Calculated properties

At the DFT (r2SCAN) level, Nb2RuPtSn2 intermetallic in #122 shows a vibrational entropy at 50 K of 16.2 J/(mol K), a vibrational entropy at 100 K of 61.2 J/(mol K), a vibrational entropy at 200 K of 141.0 J/(mol K), a vibrational entropy at 298 K of 195.6 J/(mol K), a vibrational entropy at 600 K of 297.0 J/(mol K) and a vibrational entropy at 1000 K of 372.6 J/(mol K).
According to r2SCAN+U, the bismuth iron oxide Bi3FeO7 in #4 has a vibrational entropy at 50 K of 30 J/(mol K), a vibrational entropy at 100 K of 86 J/(mol K), a vibrational entropy at 200 K of 190 J/(mol K), a vibrational entropy at 298 K of 274 J/(mol K), a vibrational entropy at 600 K of 447 J/(mol K) and a vibrational entropy at 1000 K of 583 J/(mol K).
At the DFT (r2SCAN) level, sodium tetrachlorozincate (Na2ZnCl4) in #62 shows a vibrational entropy at 50 K of 36.4 J/(mol K), a vibrational entropy at 100 K of 98.7 J/(mol K), a vibrational entropy at 200 K of 194.6 J/(mol K), a vibrational entropy at 298 K of 259.0 J/(mol K), a vibrational entropy at 600 K of 377.3 J/(mol K) and a vibrational entropy at 1000 K of 466.2 J/(mol K).
According to DFT (r2SCAN), Pr2Tl intermetallic in #59 has a vibrational entropy at 50 K of 38.4 J/(mol K), a vibrational entropy at 100 K of 80.4 J/(mol K), a vibrational entropy at 200 K of 129.3 J/(mol K), a vibrational entropy at 298 K of 158.7 J/(mol K), a vibrational entropy at 600 K of 210.6 J/(mol K) and a vibrational entropy at 1000 K of 248.7 J/(mol K).
At the DFT (r2SCAN) level, the cesium silver fluoride CsAgF3 in #140 shows a vibrational entropy at 50 K of 24.5 J/(mol K), a vibrational entropy at 100 K of 66.5 J/(mol K), a vibrational entropy at 200 K of 132.0 J/(mol K), a vibrational entropy at 298 K of 176.5 J/(mol K), a vibrational entropy at 600 K of 260.0 J/(mol K) and a vibrational entropy at 1000 K of 323.0 J/(mol K).
According to r2SCAN+rVV10, CdIn4Sb4Se in #160 has a vibrational entropy at 50 K of 92 J/(mol K), a vibrational entropy at 100 K of 199 J/(mol K), a vibrational entropy at 200 K of 348 J/(mol K), a vibrational entropy at 298 K of 443 J/(mol K), a vibrational entropy at 600 K of 615 J/(mol K) and a vibrational entropy at 1000 K of 741 J/(mol K).
According to DFT (r2SCAN), benitoite-type BaTiSi3O9 has a vibrational entropy at 50 K of 18 J/(mol K), a vibrational entropy at 100 K of 60 J/(mol K), a vibrational entropy at 200 K of 151 J/(mol K), a vibrational entropy at 298 K of 231 J/(mol K), a vibrational entropy at 600 K of 420 J/(mol K) and a vibrational entropy at 1000 K of 582 J/(mol K).
At the DFT (r2SCAN) level, PrV2O6(IO3) in #57 shows a vibrational entropy at 50 K of 21 J/(mol K), a vibrational entropy at 100 K of 75 J/(mol K), a vibrational entropy at 200 K of 183 J/(mol K), a vibrational entropy at 298 K of 270 J/(mol K), a vibrational entropy at 600 K of 460 J/(mol K) and a vibrational entropy at 1000 K of 616 J/(mol K).
According to DFT (r2SCAN), Zn3InAlO6 in R3m has a vibrational entropy at 50 K of 13 J/(mol K), a vibrational entropy at 100 K of 50 J/(mol K), a vibrational entropy at 200 K of 133 J/(mol K), a vibrational entropy at 298 K of 208 J/(mol K), a vibrational entropy at 600 K of 373 J/(mol K) and a vibrational entropy at 1000 K of 506 J/(mol K).
According to DFT (r2SCAN), VFe intermetallic in #221 has a vibrational entropy at 50 K of 2.0 J/(mol K), a vibrational entropy at 100 K of 12.6 J/(mol K), a vibrational entropy at 200 K of 36.2 J/(mol K), a vibrational entropy at 298 K of 53.6 J/(mol K), a vibrational entropy at 600 K of 87.0 J/(mol K) and a vibrational entropy at 1000 K of 112.0 J/(mol K).
At the DFT (r2SCAN) level, KHo(CO3)2 in #15 shows a vibrational entropy at 50 K of 19 J/(mol K), a vibrational entropy at 100 K of 64 J/(mol K), a vibrational entropy at 200 K of 143 J/(mol K), a vibrational entropy at 298 K of 202 J/(mol K), a vibrational entropy at 600 K of 332 J/(mol K) and a vibrational entropy at 1000 K of 444 J/(mol K).
According to r2SCAN+rVV10, CH4LiO3P in #14 has a vibrational entropy at 50 K of 13 J/(mol K), a vibrational entropy at 100 K of 36 J/(mol K), a vibrational entropy at 200 K of 83 J/(mol K), a vibrational entropy at 298 K of 124 J/(mol K), a vibrational entropy at 600 K of 227 J/(mol K) and a vibrational entropy at 1000 K of 323 J/(mol K).
At the DFT (r2SCAN) level, monoclinic CaGe2O5 shows a vibrational entropy at 50 K of 5.6 J/(mol K), a vibrational entropy at 100 K of 27.2 J/(mol K), a vibrational entropy at 200 K of 84.0 J/(mol K), a vibrational entropy at 298 K of 135.2 J/(mol K), a vibrational entropy at 600 K of 251.2 J/(mol K) and a vibrational entropy at 1000 K of 347.2 J/(mol K).
At the DFT (r2SCAN) level, the lithium tantalum niobium oxide Li2TaNbO4 in #187 shows a vibrational entropy at 50 K of 3.2 J/(mol K), a vibrational entropy at 100 K of 17.6 J/(mol K), a vibrational entropy at 200 K of 68.8 J/(mol K), a vibrational entropy at 298 K of 120.8 J/(mol K), a vibrational entropy at 600 K of 240.0 J/(mol K) and a vibrational entropy at 1000 K of 336.8 J/(mol K).
According to DFT (r2SCAN), the titanium platinum bismuth antimonide Ti3Pt4Bi2Sb2 in #121 has a vibrational entropy at 50 K of 50 J/(mol K), a vibrational entropy at 100 K of 145 J/(mol K), a vibrational entropy at 200 K of 297 J/(mol K), a vibrational entropy at 298 K of 398 J/(mol K), a vibrational entropy at 600 K of 585 J/(mol K) and a vibrational entropy at 1000 K of 724 J/(mol K).
At the DFT (r2SCAN) level, Y6Pt13Ga4 intermetallic in #229 shows a vibrational entropy at 50 K of 131 J/(mol K), a vibrational entropy at 100 K of 373 J/(mol K), a vibrational entropy at 200 K of 713 J/(mol K), a vibrational entropy at 298 K of 929 J/(mol K), a vibrational entropy at 600 K of 1322 J/(mol K) and a vibrational entropy at 1000 K of 1615 J/(mol K).
At the DFT (r2SCAN) level, SnSi2As4 in #111 shows a vibrational entropy at 50 K of 27.3 J/(mol K), a vibrational entropy at 100 K of 77.0 J/(mol K), a vibrational entropy at 200 K of 161.7 J/(mol K), a vibrational entropy at 298 K of 222.6 J/(mol K), a vibrational entropy at 600 K of 338.8 J/(mol K) and a vibrational entropy at 1000 K of 426.3 J/(mol K).
According to DFT (r2SCAN), marcasite-type osmium ditelluride (OsTe2) has a vibrational entropy at 50 K of 8.1 J/(mol K), a vibrational entropy at 100 K of 32.4 J/(mol K), a vibrational entropy at 200 K of 73.5 J/(mol K), a vibrational entropy at 298 K of 101.1 J/(mol K), a vibrational entropy at 600 K of 152.1 J/(mol K) and a vibrational entropy at 1000 K of 189.9 J/(mol K).
According to r2SCAN+rVV10, CdSe in R3m has a vibrational entropy at 50 K of 17.4 J/(mol K), a vibrational entropy at 100 K of 38.2 J/(mol K), a vibrational entropy at 200 K of 67.4 J/(mol K), a vibrational entropy at 298 K of 86.4 J/(mol K), a vibrational entropy at 600 K of 120.6 J/(mol K) and a vibrational entropy at 1000 K of 145.8 J/(mol K). In experiments on CdSe (α, P63mc), the standard entropy is 85 J/(mol K) (298.15 K, second law evaluation, transpiration vapour pressure).
At the r2SCAN+rVV10 level, Ba2GeSe2S2 in #11 shows a vibrational entropy at 50 K of 44.8 J/(mol K), a vibrational entropy at 100 K of 111.3 J/(mol K), a vibrational entropy at 200 K of 207.2 J/(mol K), a vibrational entropy at 298 K of 270.9 J/(mol K), a vibrational entropy at 600 K of 389.2 J/(mol K) and a vibrational entropy at 1000 K of 477.4 J/(mol K).
At the r2SCAN+rVV10 level, C2H5CdN3O5S in P-1 shows a vibrational entropy at 50 K of 31 J/(mol K), a vibrational entropy at 100 K of 83 J/(mol K), a vibrational entropy at 200 K of 173 J/(mol K), a vibrational entropy at 298 K of 245 J/(mol K), a vibrational entropy at 600 K of 422 J/(mol K) and a vibrational entropy at 1000 K of 588 J/(mol K).
At the DFT (r2SCAN) level, Ba3Sr2CaO6 in C2/m shows a vibrational entropy at 50 K of 36 J/(mol K), a vibrational entropy at 100 K of 120 J/(mol K), a vibrational entropy at 200 K of 268 J/(mol K), a vibrational entropy at 298 K of 372 J/(mol K), a vibrational entropy at 600 K of 571 J/(mol K) and a vibrational entropy at 1000 K of 722 J/(mol K).
According to DFT (r2SCAN), luzonite-type InGa3P4 in P-43m has a vibrational entropy at 50 K of 20.0 J/(mol K), a vibrational entropy at 100 K of 65.6 J/(mol K), a vibrational entropy at 200 K of 151.2 J/(mol K), a vibrational entropy at 298 K of 217.6 J/(mol K), a vibrational entropy at 600 K of 347.2 J/(mol K) and a vibrational entropy at 1000 K of 447.2 J/(mol K).
At the DFT (r2SCAN) level, chalcopyrite AgGaSe2 in I-42d shows a vibrational entropy at 50 K of 31.2 J/(mol K), a vibrational entropy at 100 K of 70.4 J/(mol K), a vibrational entropy at 200 K of 126.8 J/(mol K), a vibrational entropy at 298 K of 164.0 J/(mol K), a vibrational entropy at 600 K of 232.0 J/(mol K) and a vibrational entropy at 1000 K of 282.8 J/(mol K). Measurements on it find a standard entropy of 159.6 J/(mol K) (298 K, EMF).
According to DFT (r2SCAN), BaGe2P2 in #105 has a vibrational entropy at 50 K of 21.5 J/(mol K), a vibrational entropy at 100 K of 59.5 J/(mol K), a vibrational entropy at 200 K of 122.0 J/(mol K), a vibrational entropy at 298 K of 165.5 J/(mol K), a vibrational entropy at 600 K of 249.0 J/(mol K) and a vibrational entropy at 1000 K of 311.5 J/(mol K).
According to DFT (r2SCAN), IrSb3 in Im-3 has a vibrational entropy at 50 K of 14.4 J/(mol K), a vibrational entropy at 100 K of 49.6 J/(mol K), a vibrational entropy at 200 K of 105.6 J/(mol K), a vibrational entropy at 298 K of 142.8 J/(mol K), a vibrational entropy at 600 K of 210.8 J/(mol K) and a vibrational entropy at 1000 K of 261.6 J/(mol K).
According to r2SCAN+U, SrCu3Mn4O12 in Im-3 has a vibrational entropy at 50 K of 8 J/(mol K), a vibrational entropy at 100 K of 54 J/(mol K), a vibrational entropy at 200 K of 192 J/(mol K), a vibrational entropy at 298 K of 326 J/(mol K), a vibrational entropy at 600 K of 624 J/(mol K) and a vibrational entropy at 1000 K of 866 J/(mol K).
According to r2SCAN+U, LaCrTeO6 in #163 has a vibrational entropy at 50 K of 11.7 J/(mol K), a vibrational entropy at 100 K of 42.3 J/(mol K), a vibrational entropy at 200 K of 107.1 J/(mol K), a vibrational entropy at 298 K of 165.6 J/(mol K), a vibrational entropy at 600 K of 297.9 J/(mol K) and a vibrational entropy at 1000 K of 406.8 J/(mol K).
At the DFT (r2SCAN) level, the lithium tin sulfide Li2SnS3 in #15 shows a vibrational entropy at 50 K of 12.0 J/(mol K), a vibrational entropy at 100 K of 46.8 J/(mol K), a vibrational entropy at 200 K of 117.6 J/(mol K), a vibrational entropy at 298 K of 169.8 J/(mol K), a vibrational entropy at 600 K of 269.4 J/(mol K) and a vibrational entropy at 1000 K of 344.4 J/(mol K).
According to DFT (r2SCAN), InGaTeO6 in P-31c has a vibrational entropy at 50 K of 7.2 J/(mol K), a vibrational entropy at 100 K of 33.3 J/(mol K), a vibrational entropy at 200 K of 96.3 J/(mol K), a vibrational entropy at 298 K of 153.9 J/(mol K), a vibrational entropy at 600 K of 284.4 J/(mol K) and a vibrational entropy at 1000 K of 392.4 J/(mol K).
According to r2SCAN+rVV10, Ba5P9 in Fdd2 has a vibrational entropy at 50 K of 78 J/(mol K), a vibrational entropy at 100 K of 200 J/(mol K), a vibrational entropy at 200 K of 379 J/(mol K), a vibrational entropy at 298 K of 503 J/(mol K), a vibrational entropy at 600 K of 735 J/(mol K) and a vibrational entropy at 1000 K of 911 J/(mol K).
At the r2SCAN+U level, the nickel chromium titanium oxide NiCr2TiO6 in #146 shows a vibrational entropy at 50 K of 3 J/(mol K), a vibrational entropy at 100 K of 22 J/(mol K), a vibrational entropy at 200 K of 85 J/(mol K), a vibrational entropy at 298 K of 149 J/(mol K), a vibrational entropy at 600 K of 295 J/(mol K) and a vibrational entropy at 1000 K of 416 J/(mol K).